{"compound": "ScInTe2", "space_group": "#166", "method": "DFT (r2SCAN)", "volume of the unit cell (hexagonal axes) [Å³]": 370.0, "number of formula units Z": 3, "volume per atom [Å³]": 30.83}
{"compound": "Cu2MnSnSSe3", "space_group": "#8", "method": "DFT (PBEsol)", "volume of the unit cell (Z = 2) [Å³]": 351.5, "volume per atom [Å³]": 21.97}
{"compound": "K3Bi(PO4)2", "space_group": "P21/m", "method": "DFT (r2SCAN)", "volume of the unit cell [Å³]": 402.4, "number of formula units Z": 2, "volume per atom [Å³]": 14.37}
{"compound": "ordered Ba0.5Sr0.5In2", "space_group": "#187", "method": "DFT (r2SCAN)", "volume of the unit cell [Å³]": 189.1, "number of atoms in the cell": 6}
{"compound": "ScZr2N3", "space_group": "Immm", "method": "DFT (PBEsol)", "volume of the unit cell [Å³]": 138.7, "number of formula units Z": 2}
{"compound": "ZnCd5S2Te4", "space_group": "#156", "method": "PET-OMat-S+D3(BJ) (machine-learned potential)", "volume of the unit cell [Å³]": 363.2, "number of atoms in the cell": 12}
{"compound": "Zn3SeTe2", "space_group": "#186", "method": "Stillinger-Weber (force field)", "volume of the unit cell (Z = 2) [Å³]": 317.8}
{"compound": "Cu3Si4O10(OH)2", "space_group": "#2", "method": "r²SCAN+U+rVV10", "volume of the unit cell (Z = 1) [Å³]": 223.9}
{"compound": "Cu2MnPtS4", "space_group": "#121", "method": "DFT (PBE)", "remark": "doubtful", "volume of the unit cell [Å³]": 298.8, "number of formula units Z": 2}
{"compound": "In2Ga2STe3", "space_group": "#6", "method": "r²SCAN+D3(BJ)", "volume of the unit cell [Å³]": 247.6, "number of formula units Z": 1}
{"compound": "silver aluminum sulfide (AgAlS2)", "space_group": "#166", "method": "PET-MAD-S 1.6 (machine-learned potential)", "volume of the unit cell (hexagonal axes) [Å³]": 236.4, "number of atoms in the cell": 12}
{"compound": "CdPbO2", "space_group": "#99", "method": "DFT-LDA", "volume of the unit cell (Z = 1) [Å³]": 66.53, "volume per atom [Å³]": 16.63}
{"compound": "ordered Li2MgGa0.5Al0.5", "space_group": "#35", "method": "DFT (r2SCAN)", "volume of the unit cell [Å³]": 558.4, "number of atoms in the cell": 32}
{"compound": "CdSn2As2", "space_group": "#166", "method": "BEEF-vdW", "volume of the unit cell (hexagonal axes, 15 atoms) [Å³]": 397.3, "volume per atom [Å³]": 26.49}
{"compound": "BaBF5", "space_group": "#31", "method": "DFT (PBEsol)", "volume of the unit cell [Å³]": 188.4, "number of atoms in the cell": 14}
{"compound": "Ga8Bi4As3Sb", "space_group": "#156", "method": "DFT-LDA", "volume of the unit cell [Å³]": 431.4, "number of formula units Z": 1}